{"compound": "Zn3HgS3Te", "space_group": "Cm", "method": "Stillinger-Weber (force field)", "volume of the unit cell [Å³]": 369.2, "number of formula units Z": 2}
{"compound": "SnVO4", "space_group": "Pmn21", "method": "HSE", "unit cell volume [Å³]": 145.2, "number of formula units Z": 2, "volume per atom [Å³]": 12.10}
{"compound": "BaB6", "space_group": "Pm-3m", "method": "r²SCAN", "volume of the unit cell (Z = 1) [Å³]": 77.70, "volume per atom [Å³]": 11.10}
{"compound": "ordered Ti0.5Zr0.5O2", "space_group": "Pc", "method": "GGA-PBEsol", "unit-cell volume [Å³]": 130.2, "number of atoms in the cell": 12}
{"compound": "LaPt3Ga2", "space_group": "P6/mmm", "method": "r2SCAN+rVV10", "cell volume V (Z = 1) [Å³]": 108.9}
{"compound": "CV2", "space_group": "P-3m1", "method": "HSEsol", "unit-cell volume (3 atoms) [Å³]": 30.86}
{"compound": "Be3Zr2ScSi3", "space_group": "P-62m", "method": "r²SCAN", "cell volume V [Å³]": 132.2, "number of atoms in the cell": 9}
{"compound": "Li2ZrAs2", "space_group": "P-3m1", "method": "r²SCAN", "volume of the conventional unit cell [Å³]": 93.20, "number of atoms in the cell": 5, "volume per atom [Å³]": 18.64}
{"compound": "thiospinel V2CuS4", "method": "PBE+U", "volume of the unit cell [Å³]": 1005, "number of formula units Z": 8}
{"compound": "Fe2PdAl3", "space_group": "Pmmm", "method": "r²SCAN", "cell volume [Å³]": 78.36, "number of formula units Z": 1, "volume per atom [Å³]": 13.06}
{"compound": "NiCo3Ta2", "space_group": "R-3m", "method": "mBEEF", "volume of the conventional unit cell (hexagonal axes, Z = 3) [Å³]": 218.0, "volume per atom [Å³]": 12.11}
{"compound": "Sc2Ni2Ga", "space_group": "Immm", "method": "r²SCAN", "unit cell volume (10 atoms) [Å³]": 157.5}